DFT results

Crystal, Space group, Functional, Result
Na2PbF2I4, No. 139, DFT (r2SCAN), unit cell volume (Z = 2) 566.3 Å³; volume per atom 31.46 Å³
Cs2CaS2, No. 166, r2SCAN+rVV10, unit cell volume (hexagonal axes) 517.2 Å³; number of formula units Z 3; volume per atom 34.48 Å³
ErAu2Sn, No. 139, DFT (r2SCAN), unit cell volume (8 atoms) 169.7 Å³
MgPb2SnSe4, No. 10, SCAN, unit cell volume (8 atoms) 211.6 Å³
Ga2Ge2O7, No. 227, MACE-MPA-0 (machine-learned potential), unit cell volume (88 atoms) 873.5 Å³
Ca3AlAs3, Pnma, DFT (r2SCAN), unit cell volume (Z = 4) 688.2 Å³; volume per atom 24.58 Å³
YAuO2, No. 194, DFT (r2SCAN), unit cell volume 131.9 Å³; number of formula units Z 2; volume per atom 16.49 Å³
tantalum oxytribromide, No. 136, r2SCAN+rVV10, unit cell volume 515.6 Å³; number of atoms in the cell 20; volume per atom 25.78 Å³